DFT results

Compound; Space group; Method; Refractive index at λ = 589 nm from the Bethe–Salpeter equation; lab value
AsB5N4; I-4, no. 82; HSE06+BSE; 2.423; -
H6K2Pd; Fm-3m, no. 225; HSE06+BSE; 2.007; -
cubic perovskite BaSiO3; Pm-3m; HSE06+BSE; 2.141; BaSiO3 (P212121): refractive index 1.67
LiO2Y; P6_3/mmc, no. 194; HSE06+BSE; 1.990; -